Compound; Symmetry; Functional; Remark; Total spin moment [μB/formula unit]
CdSb2O6; P-31m; r²SCAN+rVV10; -; 0.00
ThSe; Fm-3m; DFT (PBE); -; 0.00
CaPtSi3; I4mm, tetragonal; DFT (r2SCAN); -; 0.00
SrMn2Te3; P-3m1, trigonal; hybrid DFT (HSE06); not the ground state; 10.00
SrCrO2; P4/mmm; r²SCAN+U; -; 0.00
MgAgSb; I-4c2; DFT (r2SCAN); -; 0.00
Sc2MnTiO6; R3, rhombohedral; hybrid DFT (HSE06); other calculations of this phase find no net moment; 5.0
Sc3Fe2AlO9; Cmmm, orthorhombic; LAK; another spin order may be lower; 7.66